DFT results

TiPtSi (P-62m, hexagonal) by r²SCAN → volume of the conventional unit cell (Z = 3) 133.3 Å³, volume per atom 14.81 Å³
CaGaTaO5 (C2/c, monoclinic) by HSE → unit cell volume 418.2 Å³, number of formula units Z 4, volume per atom 13.07 Å³
GaAlN2 (P3m1) by MACE-MPA-0 (machine-learned potential) → unit-cell volume 134.2 Å³, number of atoms in the cell 12, volume per atom 11.18 Å³
TaC2 (P6/mmm) by PET-MAD-S 1.6 (machine-learned potential) (remark: doubtful: it relaxed to a cell whose proportions differ from the given one's by over 8%) → unit cell volume 25.60 Å³, number of atoms in the cell 3
Sc2Mn2CoAl (C2/m, monoclinic) by GGA-PBEsol → cell volume 170.2 Å³, number of atoms in the cell 12, volume per atom 14.18 Å³
TiCr2MnO8 (Cm, monoclinic) by GGA-PBEsol → volume of the unit cell 263.3 Å³, number of atoms in the cell 24, volume per atom 10.97 Å³
ScGaN2 (Fd-3m) by GGA-PBEsol → volume of the conventional unit cell 657.9 Å³, number of atoms in the cell 64
Ge2SnTe3S (Cm, monoclinic) by r²SCAN → cell volume 408.6 Å³, number of formula units Z 2
La6CoTl2 (Amm2, orthorhombic) by r2SCAN+rVV10 → unit cell volume (Z = 2) 552.1 Å³
Ta3Rh4In2Sb3 (P-43m, cubic) by r2SCAN+rVV10 → conventional cell volume 235.3 Å³, number of formula units Z 1
In2Al3PAs4 (I-4m2) by PBEsol+D3(BJ) → unit-cell volume 473.0 Å³, number of formula units Z 2
Ca2AlNbO6 (Fm-3m, cubic) by GGA-PBEsol → unit cell volume 448.6 Å³, number of atoms in the cell 40
EuZn2Ge2 (I4/mmm) by GGA-PBEsol → unit-cell volume 188.4 Å³, number of atoms in the cell 10, volume per atom 18.84 Å³
A15 Nb3Pt (Pm-3n) by SevenNet-0 (machine-learned potential) → cell volume V 141.2 Å³, number of atoms in the cell 8
Nb3In (Pm-3n) by SevenNet-l3i5 (machine-learned potential) → unit cell volume (8 atoms) 152.3 Å³, volume per atom 19.04 Å³
Pd3Cd3Bi2 (Pm) by PET-OMAD-S (machine-learned potential) → unit cell volume 160.6 Å³, number of atoms in the cell 8, volume per atom 20.08 Å³